DFT results

CaMnN4Nb2 (Cmcm, orthorhombic) by DFT-r2SCAN -> mean Bader charge (Ca) 1.48 e, mean Bader charge (Mn) 1.10 e, mean Bader charge (Nb) 2.05 e, mean Bader charge (N) -1.67 e
O9Sc4Sr3 (R3, rhombohedral) by DFT-r2SCAN -> refractive indices for light polarised (across c) 1.987, refractive indices for light polarised (along c) 2.033
Ba5P5I3 (C2/m), (100) surface, ending in P over Ba by r²SCAN+rVV10 -> work function 3.04 eV
AlIrO6Sc (P-31c, trigonal), at 300 K by DFT-r2SCAN -> frequency below which heat is carried in 100 nm grains (50%) 99 cm-1, frequency below which heat is carried in 100 nm grains (90%) 251 cm-1